Crystal  Symmetry  measured  Method  Remark  Result
LiGd2AsS2  Immm, #71  -  DFT-r2SCAN  -  energy above the convex hull 48 meV/atom; atomisation energy per atom 4.98 eV/atom; ρ 5.43 g/cc
Ba2CaCu3F14  C2/c  -  DFT-r2SCAN  -  energy above the convex hull 0.0 meV/atom; atomisation energy per atom 4.42 eV/atom; ρ 4.86 g/cc
Na2AcPuO6  P21/c  -  DFT-r2SCAN  -  energy above the convex hull 28 meV/atom; atomisation energy per atom 5.22 eV/atom; ρ 6.83 g/cc; formation energy per atom including spin-orbit coupling -2.688 eV/atom
Tl3GeTe3  P-1, #2  density 7.61 g/cm³ (experimental density)  r²SCAN+rVV10  -  energy above the convex hull 0.0 meV/atom; atomisation energy per atom 2.95 eV/atom; ρ 7.51 g/cc; formation energy per atom including spin-orbit coupling -0.234 eV/atom
cadmium beryllium sulfide Cd4BeS5  I-4, #82  -  DFT-r2SCAN  -  energy above the convex hull 25 meV/atom; atomisation energy per atom 3.15 eV/atom; ρ 4.54 g/cc
ScIn2AlO6  R3  -  DFT-r2SCAN  -  energy above the convex hull 64 meV/atom; atomisation energy per atom 5.60 eV/atom; ρ 5.88 g/cc
strontium gallium aluminum telluride SrGaAlTe4  P4/nbm, #125  -  r²SCAN+rVV10  -  energy above the convex hull 1 meV/atom; atomisation energy per atom 3.61 eV/atom; ρ 5.04 g/cc; formation energy per atom including spin-orbit coupling -0.928 eV/atom
TlAlF4 (thallium tetrafluoroaluminate)  P4/mmm, #123  density 6.09 g/cm³ (tetragonal)  DFT-r2SCAN  -  energy above the convex hull 7 meV/atom; atomisation energy per atom 4.79 eV/atom; ρ 6.08 g/cc; formation energy per atom including spin-orbit coupling -3.222 eV/atom
barium tungsten phosphide Ba3WP4  Pbca, #61  -  r²SCAN+rVV10  -  energy above the convex hull 0.0 meV/atom; atomisation energy per atom 4.70 eV/atom; ρ 4.67 g/cc; formation energy per atom including spin-orbit coupling -1.039 eV/atom
CeAg2TeO6  R-3, #148  -  DFT-r2SCAN  -  energy above the convex hull 2 meV/atom; atomisation energy per atom 4.49 eV/atom; ρ 7.21 g/cc; formation energy per atom including spin-orbit coupling -1.582 eV/atom
OsO2F3  P21/c, #14  -  r²SCAN+rVV10  -  energy above the convex hull 22 meV/atom; atomisation energy per atom 4.37 eV/atom; ρ 5.98 g/cc; formation energy per atom including spin-orbit coupling -1.552 eV/atom
Ca2SnO4 (dicalcium stannate)  Imma, #74  -  DFT-r2SCAN  -  energy above the convex hull 77 meV/atom; atomisation energy per atom 5.34 eV/atom; ρ 4.26 g/cc; formation energy per atom including spin-orbit coupling -2.651 eV/atom
rubidium calcium indium chloride RbCaInCl6  P-31c, #163  -  r²SCAN+rVV10  -  energy above the convex hull 23 meV/atom; atomisation energy per atom 3.62 eV/atom; ρ 2.66 g/cc
Li2PbSiSe4  Cm, #8  -  DFT-r2SCAN  -  energy above the convex hull 6 meV/atom; atomisation energy per atom 3.53 eV/atom; ρ 4.95 g/cc; formation energy per atom including spin-orbit coupling -0.903 eV/atom
strontium iron oxide Sr14Fe14O39  P1, #1  -  r²SCAN+U  -  energy above the convex hull 18 meV/atom; ρ 5.35 g/cc
rubidium cadmium nickel fluoride Rb2CdNiF6  Fm-3m, #225  -  r²SCAN+U  -  energy above the convex hull 0.0 meV/atom; ρ 4.98 g/cc
Rb2MgGeCl6  Fm-3m, #225  -  r²SCAN+rVV10  -  energy above the convex hull 41 meV/atom; atomisation energy per atom 3.44 eV/atom; ρ 3.01 g/cc
Rb5Zr4F21  P21  -  DFT-r2SCAN  -  energy above the convex hull 9 meV/atom; atomisation energy per atom 5.28 eV/atom; ρ 3.95 g/cc
Pr3NbO4Cl6  P63/m, #176  -  DFT-r2SCAN  4f levels left out  energy above the convex hull 9 meV/atom; ρ 4.64 g/cc
Rb2CoPd2S4  Fmmm  -  r²SCAN+rVV10  -  energy above the convex hull 21 meV/atom; atomisation energy per atom 3.92 eV/atom; ρ 4.48 g/cc
potassium magnesium cobalt fluoride K3Mg2CoF9  P-3m1, #164  -  r²SCAN+U  -  energy above the convex hull 1 meV/atom; ρ 3.40 g/cc
lithium cerium neptunium selenide Li3CeNp2Se6  C2/m, #12  -  DFT-r2SCAN  -  energy above the convex hull 6 meV/atom; atomisation energy per atom 4.53 eV/atom; ρ 6.14 g/cc; formation energy per atom including spin-orbit coupling -1.776 eV/atom
CaP2S6  C2/c, #15  -  DFT-r2SCAN  -  energy above the convex hull 90 meV/atom; atomisation energy per atom 3.64 eV/atom; ρ 2.28 g/cc
NaAg2(HF2)F2  Fmm2  -  DFT-r2SCAN  -  energy above the convex hull 70 meV/atom; atomisation energy per atom 3.29 eV/atom; ρ 4.60 g/cc